Computed values

## Ag₂NaCs₃P₂ [Pm]
r²SCAN+rVV10 results
electron effective mass along b: 0.31 m_0
m_e* (13° from [101̄]): 0.56 m_0
m_e* (11° from [101]): 0.72 m_0

## BaLiKF₄ [Cmcm]
DFT (r2SCAN) results
electron effective mass along the a axis: 0.54 m_0
electron effective mass along c: 0.55 m_0
electron effective mass along b: 0.75 m_0

## C₁₆H₁₆N₂O [P1̄]
r²SCAN+rVV10 results
m_e* (5° from [11̄0]): 4.9 m_0
m_e* (8° from [101̄]): 13 m_0
m_e* (10° from [111]): 30 m_0

## BiAg₅S₄ [Immm]
DFT (r2SCAN) results
electron effective mass along the a axis: 0.16 m_0
electron effective mass along b: 0.38 m_0
electron effective mass along c: 16 m_0